DFT results

| formula | space group | method | remark | ΔHf [eV/atom] |
|---|---|---|---|---|
| InCrO₃ | R3c | r2SCAN meta-GGA | - | -2.09 |
| CeRu4P12 | Im-3 | PBE+D3 | - | -0.78 |
| SrMgPd₂ | R3̄m | HSE06 hybrid DFT | doubtful: it includes the strain energy of another functional's geometry | -0.72 |
| Rb₄LiNp₃S₈ | R3̄m | r²SCAN+rVV10 | - | -1.76 |
| AgHg₂GaSe₄ | Cm | r²SCAN+rVV10 | - | -0.33 |
| Mg2SnSe4 | I-42m | r2SCAN meta-GGA | - | -0.99 |
| Sn₃ZnO₄ | Amm2 | r²SCAN+rVV10 | - | -1.37 |
| K₂CdBrCl₃ | Immm | r²SCAN+rVV10 | - | -1.80 |
| CrMn₄Rh₁₀Ga₅ | R3̄m | r2SCAN meta-GGA | - | -0.66 |
| HfNbSb | I4/mmm | r2SCAN meta-GGA | - | -0.49 |
| K₄H₄TeS₃ | P1 | r2SCAN meta-GGA | - | -0.70 |
| C6H6BrCdNO3 | P-1 | r²SCAN+rVV10 | - | -0.51 |
| SrPt2SnBi | P21/m | r²SCAN+rVV10 | - | -0.75 |
| Ge₄SnO₅ | I4 | r2SCAN meta-GGA | - | -0.91 |
| PrWN₃ | R3c | r2SCAN meta-GGA | - | -1.14 |
| BiCrNbO₆ | Cmm2 | r²SCAN+U | - | -2.17 |